chalcopyrite ZnSiAs<sub>2</sub>, +3.6% uniaxial deformation along [001] by hybrid DFT (HSE06) -> ⟨ε<sub>⊥</sub>⟩ -1.080 %
Pb<sub>3</sub>Si<sub>13</sub> (R3m), +3% uniaxial deformation along [0001] by DFT (r2SCAN) -> ⟨ε<sub>⊥</sub>⟩ -0.610 %
Al<sub>2</sub>BAs<sub>3</sub> (P3m1), +1% uniaxial deformation along [0001] by DFT (r2SCAN) -> ⟨ε<sub>⊥</sub>⟩ -0.214 %
In<sub>3</sub>Ga<sub>2</sub>P<sub>2</sub>Sb<sub>3</sub> (R3m), -0.5% uniaxial deformation along [0001] by DFT (r2SCAN) -> ⟨ε<sub>⊥</sub>⟩ 0.118 %
Zr2Hf2PtSe10 (P3m1), -1.5% uniaxial strain along [11-20] by r2SCAN+rVV10 -> ⟨ε<sub>⊥</sub>⟩ 0.343 %
pre-perovskite PbTiO<sub>3</sub> (I4/m), -1.2% uniaxial deformation along [001] by DFT (r2SCAN) -> ⟨ε<sub>⊥</sub>⟩ 0.569 %